Compound; Symmetry; Method; Result
Na₃Ag₃As₂; R-3m, No. 166; PBEsol; "unit cell volume (hexagonal axes) 543.1 Å³; number of formula units Z 3; volume per atom 22.63 Å³"
Sr₅Al₆O₁₄; Cmc2₁, No. 36; r2SCAN; unit cell volume (100 atoms) 1388 Å³
ordered CdS₀.₂₅Se₀.₇₅; P3m1, No. 156; Stillinger-Weber (force field); unit cell volume (8 atoms) 215.6 Å³
YScTa₂O₈; P2, No. 3; SevenNet-l3i5 (machine-learned potential); "unit cell volume 151.0 Å³; number of formula units Z 1; volume per atom 12.59 Å³"
C₃₁H₂₆N₂O₄S₂; P1, No. 1; r2SCAN+rVV10; "unit cell volume (Z = 1) 608.4 Å³; volume per atom 9.360 Å³"
CdZn4Te5; I-4m2; PET-OMAD-S (machine-learned potential); "unit cell volume 583.6 Å³; number of formula units Z 2"
N-phase NaNbO₃; -; PBE; "unit cell volume (hexagonal axes, Z = 6) 369.4 Å³; volume per atom 12.31 Å³"
HgTlAlSeTe₃; P1, No. 1; HSE06; unit cell volume (Z = 1) 231.2 Å³